Task: estimate the DFT (LDA) result for HfAu4 (space group Fmmm).
Answer: unit cell volume 345.2 Å³, number of formula units Z 4 and volume per atom 17.26 Å³

Q: What does r²SCAN+U give for Ruddlesden-Popper Sr$_3$Cr$_2$O$_7$?
A: The cell volume V is 294.2 Å³ and the number of formula units Z is 2.

Task: estimate the PET-MAD-S 1.6 (machine-learned potential) result for InHCl$_2$ (space group P4/mmm).
Answer: unit cell volume 96.50 Å³ and number of atoms in the cell 4

Task: estimate the PET-MAD-S 1.6 (machine-learned potential) result for BaSrMg$_4$As$_4$ (space group P$\bar{3}$m1).
Answer: unit cell volume (10 atoms) 260.5 Å³

Task: estimate the r²SCAN+rVV10 result for CsHg (space group P$\bar{1}$).
Answer: volume of the unit cell 365.2 Å³, number of atoms in the cell 8 and volume per atom 45.65 Å³

Task: estimate the r²SCAN+rVV10 result for Tl$_3$BiCl$_6$ (space group P4$_2$/m).
Answer: unit-cell volume 580.4 Å³ and number of atoms in the cell 20

Q: What does DFT-HSE06 give for CsErZnSe$_3$ (space group Cmcm)?
A: The volume of the conventional unit cell is 729.8 Å³, the number of formula units Z is 4 and the volume per atom is 30.41 Å³.

Q: What does DFT (LDA) give for sulvanite-type Cu$_3$TaTe$_4$?
A: The unit-cell volume (Z = 1) is 193.1 Å³.